Computed values

Crystal  Space group  Functional  Result
orthorhombic WNb  Cmme  MACE-MPA-0 (machine-learned potential)  conventional cell volume 136.7 Å³; number of atoms in the cell 8
trigonal Li3NiBa2Si2  P3m1  SG4  conventional cell volume (8 atoms) 173.7 Å³; volume per atom 21.71 Å³
monoclinic Au2CsF7  C2/c  HSE06  conventional cell volume 820.6 Å³; number of formula units Z 4
trigonal GaCaGeH  P3m1  PBE  conventional cell volume (4 atoms) 72.24 Å³
MoAl  P4/nmm  HISS  conventional cell volume 59.97 Å³; number of atoms in the cell 4
tetragonal Ga4ZnAg3Ba2  P-4m2  r2SCAN  conventional cell volume 231.5 Å³; number of formula units Z 1; volume per atom 23.15 Å³
monoclinic GeTcO4  C2/m  r2SCAN  conventional cell volume (Z = 4) 242.6 Å³
UNpGa  P-1  r2SCAN  conventional cell volume (6 atoms) 119.1 Å³; volume per atom 19.85 Å³